{"formula": "ordered Ba0.5Sr0.5O", "sg": "P4/mmm, No. 123", "case": "free holes", "xc": "HSE06 + spin-orbit coupling", "Seebeck coefficient at 900 K (doping 1e+18 per cm³) [μV/K]": 759, "Seebeck coefficient at 900 K (doping 1e+19 per cm³) [μV/K]": 561, "Seebeck coefficient at 900 K (doping 1e+20 per cm³) [μV/K]": 366, "Seebeck coefficient at 900 K (doping 1e+21 per cm³) [μV/K]": 192}
{"formula": "BaCu4S3", "sg": "Cmcm", "case": "holes", "xc": "HSE06 + spin-orbit coupling", "Seebeck coefficient at 900 K (doping 1e+18 per cm³) [μV/K]": 533, "Seebeck coefficient at 900 K (doping 1e+19 per cm³) [μV/K]": 398, "Seebeck coefficient at 900 K (doping 1e+20 per cm³) [μV/K]": 211, "Seebeck coefficient at 900 K (doping 1e+21 per cm³) [μV/K]": 81}
{"formula": "Mg(BF4)2", "sg": "C2/m", "case": "electrons", "xc": "r²SCAN + spin-orbit coupling", "Seebeck coefficient at 900 K (doping 1e+18 per cm³) [μV/K]": -577, "Seebeck coefficient at 900 K (doping 1e+19 per cm³) [μV/K]": -380, "Seebeck coefficient at 900 K (doping 1e+20 per cm³) [μV/K]": -191}
{"formula": "YSF", "sg": "P63/mmc", "case": "holes", "xc": "HSE06 + spin-orbit coupling", "Seebeck coefficient at 900 K (doping 1e+18 per cm³) [μV/K]": 688, "Seebeck coefficient at 900 K (doping 1e+19 per cm³) [μV/K]": 490, "Seebeck coefficient at 900 K (doping 1e+20 per cm³) [μV/K]": 296, "Seebeck coefficient at 900 K (doping 1e+21 per cm³) [μV/K]": 120}
{"formula": "CaSn(AsO4)2", "sg": "C2/m", "case": "electrons", "xc": "HSE06 + spin-orbit coupling", "Seebeck coefficient at 900 K (doping 1e+18 per cm³) [μV/K]": -539, "Seebeck coefficient at 900 K (doping 1e+19 per cm³) [μV/K]": -342, "Seebeck coefficient at 900 K (doping 1e+20 per cm³) [μV/K]": -160}
{"formula": "maleevite (BaSi2B2O8)", "case": "conduction electrons", "xc": "r²SCAN + spin-orbit coupling", "Seebeck coefficient at 900 K (doping 1e+18 per cm³) [μV/K]": -555, "Seebeck coefficient at 900 K (doping 1e+19 per cm³) [μV/K]": -358, "Seebeck coefficient at 900 K (doping 1e+20 per cm³) [μV/K]": -173}
{"formula": "K2PtAs2", "sg": "Cmcm", "case": "electrons", "xc": "r²SCAN + spin-orbit coupling", "remark": "The undoped crystal's own electrons and holes change the coefficient by 10 μV/K or more up to 10¹⁸ per cm³ at 300 K, up to 10²⁰ at 600 K and up to 10²⁰ at 900 K, and the second set's often at heavier doping and lower temperature too. Those values, of which some even have their sign reversed, hang on the gap, and on giving electrons and holes the same relaxation time. r2SCAN usually makes a gap too narrow. HSE06 gives these bands a gap of 0.86 eV", "Seebeck coefficient at 900 K (doping 1e+18 per cm³) [μV/K]": 22, "Seebeck coefficient at 900 K (doping 1e+19 per cm³) [μV/K]": 4, "Seebeck coefficient at 900 K (doping 1e+20 per cm³) [μV/K]": -147, "Seebeck coefficient at 900 K (doping 1e+21 per cm³) [μV/K]": -148}
{"formula": "ordered Ga0.25Al0.75Sb", "sg": "P-43m, No. 215", "case": "free holes", "xc": "HSE06 + spin-orbit coupling", "Seebeck coefficient at 900 K (doping 1e+18 per cm³) [μV/K]": 564, "Seebeck coefficient at 900 K (doping 1e+19 per cm³) [μV/K]": 385, "Seebeck coefficient at 900 K (doping 1e+20 per cm³) [μV/K]": 201, "Seebeck coefficient at 900 K (doping 1e+21 per cm³) [μV/K]": 81}
{"formula": "CsAu3S2", "sg": "P-3m1, No. 164", "case": "conduction electrons", "xc": "HSE06 + spin-orbit coupling", "Seebeck coefficient at 900 K (doping 1e+18 per cm³) [μV/K]": -667, "Seebeck coefficient at 900 K (doping 1e+19 per cm³) [μV/K]": -470, "Seebeck coefficient at 900 K (doping 1e+20 per cm³) [μV/K]": -282, "Seebeck coefficient at 900 K (doping 1e+21 per cm³) [μV/K]": -125}
{"formula": "Cs2SiS3", "sg": "C2/m, No. 12", "case": "conduction electrons", "xc": "HSE06 + spin-orbit coupling", "Seebeck coefficient at 900 K (doping 1e+18 per cm³) [μV/K]": -678, "Seebeck coefficient at 900 K (doping 1e+19 per cm³) [μV/K]": -480, "Seebeck coefficient at 900 K (doping 1e+20 per cm³) [μV/K]": -283, "Seebeck coefficient at 900 K (doping 1e+21 per cm³) [μV/K]": -97}
{"formula": "Ag2HgSiSe2S2", "sg": "C2", "case": "holes", "xc": "r²SCAN + spin-orbit coupling", "remark": "The undoped crystal's own electrons and holes change the coefficient by 10 μV/K or more up to 10¹⁸ per cm³ at 600 K and up to 10¹⁹ at 900 K, and the second set's often at heavier doping and lower temperature too. Those values, of which some even have their sign reversed, hang on the gap, and on giving electrons and holes the same relaxation time. r2SCAN usually makes a gap too narrow. HSE06 gives these bands a gap of 1.25 eV", "Seebeck coefficient at 900 K (doping 1e+18 per cm³) [μV/K]": -146, "Seebeck coefficient at 900 K (doping 1e+19 per cm³) [μV/K]": 437, "Seebeck coefficient at 900 K (doping 1e+20 per cm³) [μV/K]": 327, "Seebeck coefficient at 900 K (doping 1e+21 per cm³) [μV/K]": 153}
{"formula": "Ca3BiAs", "sg": "Pmmn", "case": "electrons", "xc": "HSE06 + spin-orbit coupling", "Seebeck coefficient at 900 K (doping 1e+18 per cm³) [μV/K]": -540, "Seebeck coefficient at 900 K (doping 1e+19 per cm³) [μV/K]": -491, "Seebeck coefficient at 900 K (doping 1e+20 per cm³) [μV/K]": -300, "Seebeck coefficient at 900 K (doping 1e+21 per cm³) [μV/K]": -125}
{"formula": "LiN3", "sg": "C2/m, No. 12", "case": "free holes", "xc": "HSE06 + spin-orbit coupling", "Seebeck coefficient at 900 K (doping 1e+18 per cm³) [μV/K]": 816, "Seebeck coefficient at 900 K (doping 1e+19 per cm³) [μV/K]": 618, "Seebeck coefficient at 900 K (doping 1e+20 per cm³) [μV/K]": 421, "Seebeck coefficient at 900 K (doping 1e+21 per cm³) [μV/K]": 237}
{"formula": "Ba3ZnON2", "sg": "P4/mmm, No. 123", "case": "conduction electrons", "xc": "r²SCAN + spin-orbit coupling", "remark": "The undoped crystal's own electrons and holes change the coefficient by 10 μV/K or more up to 10¹⁸ per cm³ at 600 K and up to 10¹⁹ at 900 K, and the second set's often at heavier doping and lower temperature too. Those values hang on the gap, and on giving electrons and holes the same relaxation time. r2SCAN usually makes a gap too narrow. HSE06 gives these bands a gap of 1.21 eV", "Seebeck coefficient at 900 K (doping 1e+18 per cm³) [μV/K]": -180, "Seebeck coefficient at 900 K (doping 1e+19 per cm³) [μV/K]": -354, "Seebeck coefficient at 900 K (doping 1e+20 per cm³) [μV/K]": -259, "Seebeck coefficient at 900 K (doping 1e+21 per cm³) [μV/K]": -104}
{"formula": "Sc2WO6", "sg": "P321", "case": "holes", "xc": "HSE06 + spin-orbit coupling", "remark": "The holes are so heavy that they may hop rather than move in bands, which the calculation assumes", "Seebeck coefficient at 900 K (doping 1e+18 per cm³) [μV/K]": 863, "Seebeck coefficient at 900 K (doping 1e+19 per cm³) [μV/K]": 664, "Seebeck coefficient at 900 K (doping 1e+20 per cm³) [μV/K]": 466, "Seebeck coefficient at 900 K (doping 1e+21 per cm³) [μV/K]": 269}
{"formula": "ZnGaAlTeSe3", "sg": "P1, No. 1", "case": "conduction electrons", "xc": "r²SCAN + spin-orbit coupling", "Seebeck coefficient at 900 K (doping 1e+18 per cm³) [μV/K]": -625, "Seebeck coefficient at 900 K (doping 1e+19 per cm³) [μV/K]": -428, "Seebeck coefficient at 900 K (doping 1e+20 per cm³) [μV/K]": -244, "Seebeck coefficient at 900 K (doping 1e+21 per cm³) [μV/K]": -112}
{"formula": "Ca2Bi2O7", "sg": "Imma, No. 74", "case": "conduction electrons", "xc": "r²SCAN + spin-orbit coupling", "remark": "The undoped crystal's own electrons and holes change the coefficient by 10 μV/K or more up to 10¹⁸ per cm³ at 900 K, and the second set's often at heavier doping and lower temperature too. Those values hang on the gap, and on giving electrons and holes the same relaxation time. r2SCAN usually makes a gap too narrow. HSE06 gives these bands a gap of 1.93 eV", "Seebeck coefficient at 900 K (doping 1e+18 per cm³) [μV/K]": -469, "Seebeck coefficient at 900 K (doping 1e+19 per cm³) [μV/K]": -291, "Seebeck coefficient at 900 K (doping 1e+20 per cm³) [μV/K]": -122}
{"formula": "ordered Hf0.75Zr0.25O2", "sg": "P1, No. 1", "case": "conduction electrons", "xc": "HSE06 + spin-orbit coupling", "Seebeck coefficient at 900 K (doping 1e+18 per cm³) [μV/K]": -814, "Seebeck coefficient at 900 K (doping 1e+19 per cm³) [μV/K]": -616, "Seebeck coefficient at 900 K (doping 1e+20 per cm³) [μV/K]": -418, "Seebeck coefficient at 900 K (doping 1e+21 per cm³) [μV/K]": -227}
{"formula": "Mg2TaN3", "sg": "C2/m, No. 12", "case": "conduction electrons", "xc": "HSE06 + spin-orbit coupling", "Seebeck coefficient at 900 K (doping 1e+18 per cm³) [μV/K]": -581, "Seebeck coefficient at 900 K (doping 1e+19 per cm³) [μV/K]": -385, "Seebeck coefficient at 900 K (doping 1e+20 per cm³) [μV/K]": -213, "Seebeck coefficient at 900 K (doping 1e+21 per cm³) [μV/K]": -100}
{"formula": "LiSr2SiO4F", "sg": "P21/m", "case": "electrons", "xc": "r²SCAN + spin-orbit coupling", "Seebeck coefficient at 900 K (doping 1e+18 per cm³) [μV/K]": -544, "Seebeck coefficient at 900 K (doping 1e+19 per cm³) [μV/K]": -348, "Seebeck coefficient at 900 K (doping 1e+20 per cm³) [μV/K]": -164}
{"formula": "InAlP2", "sg": "I-42d", "case": "holes", "xc": "r²SCAN + spin-orbit coupling", "Seebeck coefficient at 900 K (doping 1e+18 per cm³) [μV/K]": 720, "Seebeck coefficient at 900 K (doping 1e+19 per cm³) [μV/K]": 522, "Seebeck coefficient at 900 K (doping 1e+20 per cm³) [μV/K]": 326, "Seebeck coefficient at 900 K (doping 1e+21 per cm³) [μV/K]": 147}
{"formula": "BaMg4Si3", "sg": "P4/mmm", "case": "electrons", "xc": "HSE06 + spin-orbit coupling", "Seebeck coefficient at 900 K (doping 1e+18 per cm³) [μV/K]": 44, "Seebeck coefficient at 900 K (doping 1e+19 per cm³) [μV/K]": 42, "Seebeck coefficient at 900 K (doping 1e+20 per cm³) [μV/K]": 23, "Seebeck coefficient at 900 K (doping 1e+21 per cm³) [μV/K]": -53}
{"formula": "Ge7Si25", "sg": "P1, No. 1", "case": "free holes", "xc": "HSE06 + spin-orbit coupling", "Seebeck coefficient at 900 K (doping 1e+18 per cm³) [μV/K]": 605, "Seebeck coefficient at 900 K (doping 1e+19 per cm³) [μV/K]": 444, "Seebeck coefficient at 900 K (doping 1e+20 per cm³) [μV/K]": 252, "Seebeck coefficient at 900 K (doping 1e+21 per cm³) [μV/K]": 85}
{"formula": "Cu4SiP8", "sg": "I41/a, No. 88", "case": "free holes", "xc": "r²SCAN + spin-orbit coupling", "remark": "The undoped crystal's own electrons and holes change the coefficient by 10 μV/K or more up to 10¹⁸ per cm³ at 900 K, and the second set's often at heavier doping and lower temperature too. Those values hang on the gap, and on giving electrons and holes the same relaxation time. r2SCAN usually makes a gap too narrow. HSE06 gives these bands a gap of 1.91 eV", "Seebeck coefficient at 900 K (doping 1e+18 per cm³) [μV/K]": 742, "Seebeck coefficient at 900 K (doping 1e+19 per cm³) [μV/K]": 555, "Seebeck coefficient at 900 K (doping 1e+20 per cm³) [μV/K]": 357, "Seebeck coefficient at 900 K (doping 1e+21 per cm³) [μV/K]": 163}